DFT results

| crystal | symmetry | method | field gradient Vzz (Ag) [×10²¹ V/m²] | field gradient's asymmetry (Ag) | field gradient Vzz (Ca) [×10²¹ V/m²] | field gradient's asymmetry (Ca) | quadrupole coupling size (Ca) [MHz] | highest NQR line (Ca) [MHz] |
|---|---|---|---|---|---|---|---|---|
| calcium silver iridium fluoride (CaAgIrF6) | P-31c | r2SCAN meta-GGA | 1.81 | 0.00 | 3.22 | 0.00 | 3.18 | 0.681 |